| Compound | Space group | Case | Method | Result |
|---|---|---|---|---|
| cubic CuAl5Se8 | F-43m | at 300 K | r²SCAN | upper cut-off frequency enclosing 50% of the integrated spectral thermal conductivity κ(ω) 47 cm^-1; upper cut-off frequency enclosing 90% of the integrated spectral thermal conductivity κ(ω) 122 cm^-1 |
| AmOBr | P4/nmm | at 600 K | r2SCAN+rVV10 | upper cut-off frequency enclosing 50% of the integrated spectral thermal conductivity κ(ω) 56 cm^-1; upper cut-off frequency enclosing 90% of the integrated spectral thermal conductivity κ(ω) 350 cm^-1 |
| monoclinic FeRh2Se4 | C2/m | at 300 K | r²SCAN | upper cut-off frequency enclosing 50% of the integrated spectral thermal conductivity κ(ω) 58 cm^-1; upper cut-off frequency enclosing 90% of the integrated spectral thermal conductivity κ(ω) 127 cm^-1 |
| 4H-SiC | P63mc | at 600 K | r²SCAN | upper cut-off frequency enclosing 50% of the integrated spectral thermal conductivity κ(ω) 203 cm^-1; upper cut-off frequency enclosing 90% of the integrated spectral thermal conductivity κ(ω) 400 cm^-1 |
| WOBr4 | I4 | at 600 K | r2SCAN+rVV10 | upper cut-off frequency enclosing 50% of the integrated spectral thermal conductivity κ(ω) 63 cm^-1; upper cut-off frequency enclosing 90% of the integrated spectral thermal conductivity κ(ω) 831 cm^-1 |
| hexagonal yttrium manganite | P63cm | at 300 K | r2SCAN+U | upper cut-off frequency enclosing 50% of the integrated spectral thermal conductivity κ(ω) 66 cm^-1; upper cut-off frequency enclosing 90% of the integrated spectral thermal conductivity κ(ω) 133 cm^-1 |
| monoclinic Hg2Mn3O8 | C2/m | at 600 K | r2SCAN+U | upper cut-off frequency enclosing 50% of the integrated spectral thermal conductivity κ(ω) 59 cm^-1; upper cut-off frequency enclosing 90% of the integrated spectral thermal conductivity κ(ω) 354 cm^-1 |
| orthorhombic calcium silicon nitride | Pbca | at 300 K | r²SCAN | upper cut-off frequency enclosing 50% of the integrated spectral thermal conductivity κ(ω) 65 cm^-1; upper cut-off frequency enclosing 90% of the integrated spectral thermal conductivity κ(ω) 414 cm^-1 |
| tetragonal Ba2Ca2P2O | I4/mmm | at 600 K | r2SCAN+rVV10 | upper cut-off frequency enclosing 50% of the integrated spectral thermal conductivity κ(ω) 47 cm^-1; upper cut-off frequency enclosing 90% of the integrated spectral thermal conductivity κ(ω) 223 cm^-1 |
| φ-Mn3Al10 | - | at 300 K | r²SCAN | upper cut-off frequency enclosing 50% of the integrated spectral thermal conductivity κ(ω) 89 cm^-1; upper cut-off frequency enclosing 90% of the integrated spectral thermal conductivity κ(ω) 204 cm^-1 |
| monoclinic Nb2PdSe2S4 | C2/m | at 300 K | r2SCAN+rVV10 | upper cut-off frequency enclosing 50% of the integrated spectral thermal conductivity κ(ω) 52 cm^-1; upper cut-off frequency enclosing 90% of the integrated spectral thermal conductivity κ(ω) 145 cm^-1 |
| Cu2HgSnTeSe3 | Cm | at 300 K | r2SCAN+rVV10 | upper cut-off frequency enclosing 50% of the integrated spectral thermal conductivity κ(ω) 21 cm^-1; upper cut-off frequency enclosing 90% of the integrated spectral thermal conductivity κ(ω) 82 cm^-1 |
| tetragonal BaSi2P2 | P42mc | at 600 K | r²SCAN | upper cut-off frequency enclosing 50% of the integrated spectral thermal conductivity κ(ω) 36 cm^-1; upper cut-off frequency enclosing 90% of the integrated spectral thermal conductivity κ(ω) 136 cm^-1 |
| ZnWO4 | C2/c | at 300 K | r2SCAN+rVV10 | upper cut-off frequency enclosing 50% of the integrated spectral thermal conductivity κ(ω) 54 cm^-1; upper cut-off frequency enclosing 90% of the integrated spectral thermal conductivity κ(ω) 190 cm^-1 |
| trigonal KNaTeO3·3H2O | P31c | at 300 K | r²SCAN | upper cut-off frequency enclosing 50% of the integrated spectral thermal conductivity κ(ω) 39 cm^-1 |
| monoclinic Cs3AlGe2O7 | C2/c | at 300 K | r²SCAN | upper cut-off frequency enclosing 50% of the integrated spectral thermal conductivity κ(ω) 33 cm^-1; upper cut-off frequency enclosing 90% of the integrated spectral thermal conductivity κ(ω) 359 cm^-1 |
| triclinic MgGaAlTe2Se2 | P1 | at 300 K | r2SCAN+rVV10 | upper cut-off frequency enclosing 50% of the integrated spectral thermal conductivity κ(ω) 35 cm^-1; upper cut-off frequency enclosing 90% of the integrated spectral thermal conductivity κ(ω) 77 cm^-1 |
| orthorhombic ordered Mg0.5Hg0.5Te | Pmn21 | at 300 K | r2SCAN+rVV10 | upper cut-off frequency enclosing 50% of the integrated spectral thermal conductivity κ(ω) 17 cm^-1; upper cut-off frequency enclosing 90% of the integrated spectral thermal conductivity κ(ω) 70 cm^-1 |
| trigonal MgMnAsO6 | P-31c | at 300 K | r2SCAN+U | upper cut-off frequency enclosing 50% of the integrated spectral thermal conductivity κ(ω) 100 cm^-1; upper cut-off frequency enclosing 90% of the integrated spectral thermal conductivity κ(ω) 197 cm^-1 |
| cubic TiIrZnAl | F-43m | at 300 K | r²SCAN | upper cut-off frequency enclosing 50% of the integrated spectral thermal conductivity κ(ω) 75 cm^-1; upper cut-off frequency enclosing 90% of the integrated spectral thermal conductivity κ(ω) 152 cm^-1 |
| tetragonal BaLa2Cr2O7 | I4/mmm | at 600 K | r2SCAN+U | upper cut-off frequency enclosing 50% of the integrated spectral thermal conductivity κ(ω) 61 cm^-1; upper cut-off frequency enclosing 90% of the integrated spectral thermal conductivity κ(ω) 291 cm^-1 |
| antifluorite Li2S | Fm-3m | at 300 K | r²SCAN | upper cut-off frequency enclosing 50% of the integrated spectral thermal conductivity κ(ω) 120 cm^-1; upper cut-off frequency enclosing 90% of the integrated spectral thermal conductivity κ(ω) 306 cm^-1 |
| rhombohedral Bi2ScInO6 | R3 | at 300 K | r²SCAN | upper cut-off frequency enclosing 50% of the integrated spectral thermal conductivity κ(ω) 41 cm^-1; upper cut-off frequency enclosing 90% of the integrated spectral thermal conductivity κ(ω) 104 cm^-1 |
| Cu3TaTe2S2 | Cmm2 | at 300 K | r²SCAN | upper cut-off frequency enclosing 50% of the integrated spectral thermal conductivity κ(ω) 39 cm^-1; upper cut-off frequency enclosing 90% of the integrated spectral thermal conductivity κ(ω) 60 cm^-1 |